DFT results

* MgZrZn [P4/nmm], +3.6% biaxial strain in the (001) plane, other dimensions held: r²SCAN mean distance to the nearest neighbour 2.915 Å, shortest distance from Zr to its first shell of neighbours 2.984 Å, longest distance from Zr to its first shell of neighbours 3.247 Å
* MgBaAsH [P3m1, trigonal], on the lattice of BaMgSbH: r²SCAN mean distance to the nearest neighbour 2.357 Å, mean distance from the As site to its 3 nearest neighbours 2.785 Å
* Nb8Co4SnSb3 [Cm], on the lattice of Hf8Co4SnSb3: GGA-PBEsol mean distance to the nearest neighbour 2.559 Å, mean distance from the Nb site to its first shell of neighbours 2.572 Å
* Ba2PdHg3Ga4 [P-4m2], on the lattice of Ba2PdAu3Ga4: r²SCAN mean distance to the nearest neighbour 2.807 Å, mean distance from the Hg site to its first shell of neighbours 2.672 Å
* NbTaCSe₂ [P3m1, trigonal], 2D slab, 2 layers: r2SCAN+D3(BJ) mean distance to the nearest neighbour 2.386 Å, height between the outermost atoms 14.89 Å, mean spacing of the layers 9.026 Å
* AsSeCl [P6₃mc, hexagonal], 2D slab, 1 layer: r2SCAN+D3(BJ) mean distance to the nearest neighbour 2.623 Å, height between the outermost atoms 3.087 Å, lattice constant a 3.707 Å
* AlZn₂Y₂ (100) surface [P4/mbm, tetragonal], 6.9 Å film: r²SCAN mean distance to the nearest neighbour 2.737 Å, distance between the film's outermost nuclei 5.583 Å, shortest distance between two atoms 2.550 Å
* Al₄InNAs₄ [R3m, rhombohedral], on the lattice of InAl4NP4: r²SCAN mean distance to the nearest neighbour 2.245 Å, mean distance from the As site to its 4 nearest neighbours 2.383 Å